compound; space group; method; result
Cu2ZnZrSe4; Aem2; DFT (r2SCAN); conventional cell volume (32 atoms) 742.1 Å³
CoSn8; P-62m; DFT (r2SCAN); "conventional cell volume 227.0 Å³; number of formula units Z 1"
YOBr; R-3m; DFT (r2SCAN); "unit-cell volume (hexagonal axes) 388.8 Å³; number of formula units Z 6"
RhIr2; I4/mmm; hybrid DFT (HSE06); "unit cell volume (Z = 2) 82.87 Å³; volume per atom 13.81 Å³"